First-principles data

rev-vdW-DF2+U run on LiAgO2 (space group Pmna) finished: unit cell volume (Z = 2) = 93.18 Å³, volume per atom = 11.65 Å³
PET-OMAD-S (machine-learned potential) run on tetragonal NaAlTe2 (space group I4/mcm, No. 140) finished: unit cell volume (16 atoms) = 448.5 Å³, volume per atom = 28.03 Å³
DFT (r2SCAN) run on monoclinic CoBe4N (space group C2/m, No. 12) finished: unit cell volume (24 atoms) = 187.7 Å³
MACE-MPA-0 (machine-learned potential) run on hexagonal Mg4IrPdIn2 (space group P-6m2, No. 187) finished: cell volume V = 160.6 Å³, number of formula units Z = 1
GFN1-xTB (tight binding) run on trigonal CSi7 (space group P3m1, No. 156) finished: volume of the unit cell = 154.3 Å³, number of atoms in the cell = 8
DFT (r2SCAN) run on ScCrB4 (space group Pbam) finished: unit cell volume (Z = 4) = 215.5 Å³
DFT (r2SCAN) run on tetragonal Ir2CuP2Br (space group I4/mmm, No. 139) finished: volume of the conventional unit cell (12 atoms) = 218.8 Å³
r²SCAN+U run on Li3TiV3O8 (space group R-3m) finished: unit cell volume (hexagonal axes, 45 atoms) = 437.4 Å³
r²SCAN+rVV10 run on monoclinic C8H4ClNO2Te (space group P2_1/c, No. 14) finished: cell volume = 843.9 Å³, number of atoms in the cell = 68
DFT (PBEsol) run on rhombohedral HfSi5C6 (space group R3, No. 146) finished: volume of the unit cell (hexagonal axes, 36 atoms) = 399.0 Å³, volume per atom = 11.08 Å³
PBE+D3(BJ)-ATM+SOC run on trigonal HfTa (space group P-3m1, No. 164) finished: unit cell volume = 79.41 Å³, number of formula units Z = 2, volume per atom = 19.85 Å³
CHGNet 0.3.0 (machine-learned potential) run on orthorhombic MnTiO4 (space group Cmmm, No. 65) finished: unit-cell volume (12 atoms) = 123.4 Å³, volume per atom = 10.28 Å³
DFT (r2SCAN) run on Fe2AsS3 (space group P21) finished: conventional cell volume (12 atoms) = 169.7 Å³
MACE-MPA-0 (machine-learned potential) run on tetragonal Au4MnTe4 (space group I-42m, No. 121) finished: unit cell volume = 515.6 Å³, number of formula units Z = 2, volume per atom = 28.65 Å³
DFT (r2SCAN) run on monoclinic Li3(N3)Cl2 (space group C2/m, No. 12) finished: cell volume V = 232.0 Å³, number of formula units Z = 2
DFT (PBEsol) run on beta-tridymite SiO2 finished: unit-cell volume (Z = 4) = 208.7 Å³
r²SCAN+SOC run on Sc3SiTe2 (space group C2/m) finished: volume of the conventional unit cell (12 atoms) = 287.1 Å³
DFT (LDA) run on rhombohedral YI3 (space group R-3, No. 148) finished: cell volume (hexagonal axes) = 926.9 Å³, number of formula units Z = 6, volume per atom = 38.62 Å³
DFT (r2SCAN) run on V6CuAu (space group Pm-3) finished: unit-cell volume (8 atoms) = 108.4 Å³
DFT (PBEsol) run on trigonal HgZnOSe (space group P3m1, No. 156) finished: unit cell volume = 75.30 Å³, number of atoms in the cell = 4
MS0 run on orthorhombic Al3B2As5 (space group Imm2, No. 44) finished: unit cell volume (20 atoms) = 380.4 Å³
HISS run on tetragonal Ba4Sr2AlGaO2 (space group I4/mmm, No. 139) finished: cell volume = 614.7 Å³, number of formula units Z = 2
MACE-MPA-0 (machine-learned potential) run on Sr2NbSnO6 (space group P4/mmm) finished: unit cell volume = 138.5 Å³, number of atoms in the cell = 10
r²SCAN+rVV10 run on monoclinic CsCdSnCl5 (space group C2/c, No. 15) finished: cell volume = 1074 Å³, number of formula units Z = 4, volume per atom = 33.57 Å³